According to r2SCAN, AlZn4Ba2Ge3 (P-4m2) has an unscreened Drude plasma frequency ħω_p of 3.88 eV, a minimum principal-axis bare plasma energy ħω_p,min of 1.37 eV, a lowest plasmon energy of 12.32 eV, a solar absorptance of an opaque sample of 46 %, a visible light transmittance of a 10 nm film of 22 % and a width of the photon-energy range with hyperbolic dispersion of 0.00 eV.
At the r2SCAN+rVV10 level, Ba6PSe2Cl3 (C2/m) shows an unscreened Drude plasma frequency ħω_p of 3.30 eV, a lowest plasmon energy of 1.53 eV, a width of the transparency window above the plasmon of 0.79 eV, a solar absorptance of an opaque sample of 64 %, a visible light transmittance of a 10 nm film of 90 % and a width of the photon-energy range with hyperbolic dispersion of 0.00 eV.
At the r2SCAN level, GaPtMgSc (F-43m) shows an unscreened Drude plasma frequency ħω_p of 6.03 eV, a lowest plasmon energy of 13.10 eV, a localized surface plasmon resonance quality factor −ε_1/ε_2 at 633 nm of 0.48, a solar absorptance of an opaque sample of 36 %, a visible light transmittance of a 10 nm film of 45 % and an average interband ε₂ between 800 and 2500 nm of 37.
At the r2SCAN level, TiMo2B2 (P4/mbm) shows an unscreened Drude plasma frequency ħω_p of 2.99 eV, a minimum principal-axis bare plasma energy ħω_p,min of 2.82 eV, a lowest plasmon energy of 23.31 eV, a solar absorptance of an opaque sample of 42 %, a visible light transmittance of a 10 nm film of 17 % and a width of the photon-energy range with hyperbolic dispersion of 0.00 eV.
At the r2SCAN level, AlMg3 (I4/mmm) shows an unscreened Drude plasma frequency ħω_p of 8.11 eV, a minimum principal-axis bare plasma energy ħω_p,min of 8.02 eV, a lowest plasmon energy of 12.11 eV, a localized surface plasmon resonance quality factor −ε_1/ε_2 at 633 nm of 2.1, a solar absorptance of an opaque sample of 13 % and a visible light transmittance of a 10 nm film of 18 %.
According to r2SCAN+rVV10, La2SbS (P-3m1) has an unscreened Drude plasma frequency ħω_p of 2.97 eV, a minimum principal-axis bare plasma energy ħω_p,min of 1.96 eV, a lowest plasmon energy of 12.48 eV, a solar absorptance of an opaque sample of 61 %, a visible light transmittance of a 10 nm film of 49 % and a width of the photon-energy range with hyperbolic dispersion of 0.00 eV.
According to r2SCAN, HfFeIr (Imma) has an unscreened Drude plasma frequency ħω_p of 3.84 eV, a minimum principal-axis bare plasma energy ħω_p,min of 3.22 eV, a lowest plasmon energy of 16.52 eV, a solar absorptance of an opaque sample of 42 %, a visible light transmittance of a 10 nm film of 17 % and a width of the photon-energy range with hyperbolic dispersion of 0.00 eV.
At the r2SCAN level, Al2AuMgLa (Imm2) shows an unscreened Drude plasma frequency ħω_p of 4.39 eV, a minimum principal-axis bare plasma energy ħω_p,min of 4.22 eV, a lowest plasmon energy of 12.01 eV, a localized surface plasmon resonance quality factor −ε_1/ε_2 at 633 nm of 0.26, a solar absorptance of an opaque sample of 40 % and a visible light transmittance of a 10 nm film of 24 %.